First-principles data

[DFT (r2SCAN)] K2 O6 Ru1 Ta1 (space group P4/mmm): largest atomic moment = 1.28 μB, magnetisation = 0.00 T, lead of parallel spins over the best other order = -277.7 meV per magnetic atom
[DFT (r2SCAN)] As4 Bi1 Rh6 (space group P-6m2): density = 10.79 g/cm³, energy above competing phases = 85 meV/atom, cohesive energy = 4.63 eV/atom, states at Fermi level = 0.53 per eV per atom